Simulation summary

| compound | symmetry | theory | result |
|---|---|---|---|
| Fr3YbF6 | R-3m | r²SCAN | shortest Yb–F bond length 2.14 angstrom; shortest Fr–F bond length 2.99 angstrom |
| Hf2Pd | Fd-3m | r²SCAN | shortest Hf–Pd bond length 2.75 angstrom |
| PbHg2CdF8 | I-4m2 | r²SCAN | shortest Cd–F bond length 2.36 angstrom; shortest Hg–F bond length 2.42 angstrom; shortest Pb–F bond length 2.49 angstrom |
| Pa2SI8 | C2/m | r2SCAN+rVV10 | shortest Pa–S bond length 2.54 angstrom; shortest Pa–I bond length 2.87 angstrom |
| CaMg2Ni2 | I4/mmm | r²SCAN | shortest Ni–Ni distance 2.24 angstrom; shortest Mg–Ni bond length 2.63 angstrom; shortest Ca–Ni bond length 3.14 angstrom |
| RbMnAlTe3 | Cmcm | r2SCAN+rVV10 | shortest Al–Te bond length 2.58 angstrom; shortest Mn–Te bond length 2.93 angstrom; shortest Rb–Te bond length 3.66 angstrom |
| Na2PmPuTe4 | P2/m | r2SCAN+rVV10 | shortest Pu–Te bond length 3.14 angstrom; shortest Pm–Te bond length 3.15 angstrom; shortest Na–Te bond length 3.23 angstrom |
| CePd2As2 | I4/mmm | r²SCAN | shortest As–As distance 2.50 angstrom; shortest Pd–As bond length 2.54 angstrom; shortest Ce–As bond length 3.27 angstrom |